First-principles data

crystal; symmetry; case; functional; ΔV/V [%]
CH6N3O4Re; P-1; at 2 GPa; r2SCAN+D3(BJ); -7.526
trigonal InGa3Te2S2; P3m1, #156; 1.5 GPa; r2SCAN+D3(BJ); -4.499
tetragonal Pt-Ni-Al compound Pt2NiAl3; P-4m2, #115; 8 GPa; r2SCAN meta-GGA; -4.702